Calculated properties

r2SCAN with HSE06 band edges gives nitrogen at the oxygen position in Ba4Hf3O10 (I4/mmm, tetragonal) (4c position, (x, y, z) = (0, 0.5, 0)) a zero-phonon line (ZPL) for electron capture at q = 0 of 3.12 eV.
r2SCAN+rVV10 predicts that CsBiBe2Br8 (R-3, rhombohedral) has a formation energy per atom of -1.19 eV per atom.
r2SCAN+rVV10 gives silver (110) (Fm-3m)/lithium orthoniobate (100) (I-43m), fit 3 a shortest distance across the interface of 2.53 angstrom and an interface dipole of 0.950 eV.
r2SCAN meta-GGA gives Ca2Pt3ZnGe4 (P-4m2, tetragonal) a bandgap calculated with spin–orbit coupling (SOC) of 0.00 eV.
r2SCAN meta-GGA predicts that CaTi2O4-type MgAl2O4 has a mean on-site interatomic force constant (IFC) for Mg of 164 N/m, a mean on-site interatomic force constant (IFC) for Al of 337 N/m and a mean on-site interatomic force constant (IFC) for O of 270 N/m.
r2SCAN + spin-orbit coupling gives SiTe (Cmc2_1, orthorhombic) (remark: The undoped crystal's own electrons and holes change the coefficient by 10 μV/K or more up to 10¹⁸ per cm³ at 600 K and up to 10¹⁹ at 900 K, and the second set's often at heavier doping and lower temperature too. Those values, of which some even have their sign reversed, hang on the gap, and on giving electrons and holes the same relaxation time. r2SCAN usually makes a gap too narrow. HSE06 gives these bands a gap of 0.91 eV) an intrinsic c-axis conductivity per unit relaxation time (σc/τ) at T = 300 K of 4.8e-05 ×10¹⁸ per Ω m s, an intrinsic c-axis conductivity per unit relaxation time (σc/τ) at T = 600 K of 0.056 ×10¹⁸ per Ω m s and an intrinsic c-axis conductivity per unit relaxation time (σc/τ) at T = 900 K of 0.74 ×10¹⁸ per Ω m s.
r2SCAN+rVV10 predicts that Tl2ThTe3 (C2/m, monoclinic) has a mean Tl Bader volume of 32.5 Å³, a mean Th Bader volume of 24.6 Å³ and a mean Te Bader volume of 43.9 Å³.
r2SCAN+rVV10 predicts that La4Sb2AsTe (P2/m, monoclinic) has a spectral reflectance R(λ) at 450 nm of 34 %, a spectral reflectance R(λ) at 550 nm of 34 %, a spectral reflectance R(λ) at 633 nm of 33 % and a spectral reflectance R(λ) at 650 nm of 33 %.
r2SCAN with HSE06 band edges predicts that oxygen at the nitrogen position in Ca4TiN4 (P-1, triclinic) (most favourable growth environment for this defect, position 2i, (x, y, z) = (0.12, 0.17, 0.57)) has a defect formation energy ΔHD,q (q = +1, EF = EV) of -1.46 eV, a defect formation energy ΔHD,q (q = 0, EF = EV) of 0.78 eV and a defect formation energy ΔHD,q (q = -1, EF = EV) of 3.83 eV.
HSE06 hybrid DFT gives Bi2NpMoO8 (Cmmm) a calculated bandgap energy of 1.51 eV.
r2SCAN meta-GGA gives MnCmOTe2 (C2/m, monoclinic) a bandgap calculated with spin–orbit coupling (SOC) of 0.00 eV.
HSE06 + spin-orbit coupling gives negative charge carriers (e⁻) in SrMgSn (Pnma, orthorhombic) a Seebeck coefficient α for a doping density of 1e+18/cm³ at 900 K of -51 uV/K, a Seebeck coefficient α for a doping density of 1e+19/cm³ at 900 K of -60 uV/K, a Seebeck coefficient α for a doping density of 1e+20/cm³ at 900 K of -128 uV/K and a Seebeck coefficient α for a doping density of 1e+21/cm³ at 900 K of -100 uV/K.
r2SCAN+rVV10 with HSE06 band edges predicts that fluorine at the selenium position in ordered Mg0.75Hg0.25Se (P-43m, cubic) (Δμ at the growth limit of lowest defect ΔHf) has a formation energy (EF = Eg/2) of 1.39 eV.
r2SCAN+rVV10 predicts that 121Sb Mössbauer spectroscopy of Sr2NiSb2 (C2/m, monoclinic) has a ⟨δ⟩ relative to InSb of 1.09 mm/s.
r2SCAN meta-GGA predicts that amorphous hafnium oxide with an Os3Ni metal gate (remark: a learned potential made the glass; this method failed a lab check: effective work function on HfO₂) has an eWF of 4.350 eV.
r2SCAN meta-GGA gives Sr2Rh3Pt (R-3m, rhombohedral) an imaginary part of the dielectric constant due to interband transitions at 0.5 eV of 56, an imaginary part of the dielectric constant due to interband transitions at 0.75 eV of 52, an imaginary part of the dielectric constant due to interband transitions at 1 eV of 54, an imaginary part of the dielectric constant due to interband transitions at 1.25 eV of 42, an imaginary part of the dielectric constant due to interband transitions at 1.5 eV of 35 and an imaginary part of the dielectric constant due to interband transitions at 2 eV of 16.